Simulation summary

## YPt₂Al₂ (I4/mmm, no. 139)
r2SCAN meta-GGA results
mean Bader charge on yttrium atoms: 1.86 e
mean Bader charge on platinum atoms: -2.91 e
mean Bader charge on aluminum atoms: 1.98 e

## Zr3InS (Cmcm)
r2SCAN meta-GGA results
mean Bader charge on zirconium atoms: 1.12 e
mean Bader charge on indium atoms: -1.53 e
mean Bader charge on sulfur atoms: -1.83 e

## Ti₃Fe₈Sn (R3m, no. 160)
r2SCAN meta-GGA results
mean Bader charge on titanium atoms: 1.28 e
mean Bader charge on iron atoms: -0.46 e
mean Bader charge on tin atoms: -0.20 e

## Na₂WF₇ (C2/c, no. 15)
r²SCAN+U results
mean Bader charge on sodium atoms: 0.92 e
mean Bader charge on tungsten atoms: 3.20 e
mean Bader charge on fluorine atoms: -0.72 e